| crystal | symmetry | functional | result |
|---|---|---|---|
| TaMo2S6 (tantalum molybdenum sulfide) | No. 8 | rVV10 | cell volume (Z = 2) 339.4 Å³ |
| RhNiGe4 (rhodium nickel germanide) | No. 12 | MACE-MPA-0 (machine-learned potential) | cell volume 200.7 Å³; number of atoms in the cell 12 |
| titanium aluminide (TiAl) | No. 12 | GGA-PBEsol | cell volume (44 atoms) 695.2 Å³; volume per atom 15.80 Å³ |
| Al4SnO8 (aluminum tin oxide) | No. 12 | r²SCAN | cell volume (26 atoms) 274.3 Å³; volume per atom 10.55 Å³ |
| HfC2 | P6/mmm | r²SCAN | cell volume (3 atoms) 28.80 Å³; volume per atom 9.601 Å³ |
| MgYCu2Si2 | P-3m1 | GGA-PBEsol | cell volume 96.31 Å³; number of formula units Z 1 |
| Al2CTe | No. 33 | r²SCAN | cell volume 298.7 Å³; number of atoms in the cell 16 |
| Rb7NaZn2O6 (rubidium sodium zinc oxide) | No. 2 | r²SCAN | cell volume (32 atoms) 673.6 Å³ |
| Ge2SbAsTe5 | P3m1 | rev-vdW-DF2 | cell volume 259.3 Å³; number of atoms in the cell 9 |
| Co2F7 (cobalt fluoride) | No. 2 | r²SCAN | cell volume 208.8 Å³; number of formula units Z 2; volume per atom 11.60 Å³ |
| scheelite-type HfSiO4 | I41/a | PBE0 | cell volume 232.6 Å³; number of atoms in the cell 24 |
| Ba3SiO5 | I4/mcm | GGA-PBE | cell volume (36 atoms) 619.9 Å³ |
| intermetallic FePtCo6 | No. 123 | RPBE | cell volume 96.80 Å³; number of formula units Z 1 |
| tungsten (W) | No. 229 | EAM (force field) | cell volume 31.70 Å³; number of atoms in the cell 2 |
| Na2Cu2Si4O11·2H2O | No. 2 | r²SCAN+rVV10 | cell volume (25 atoms) 267.0 Å³ |
| Zn2HfO4 | C2/m | r²SCAN0 | cell volume (14 atoms) 176.8 Å³ |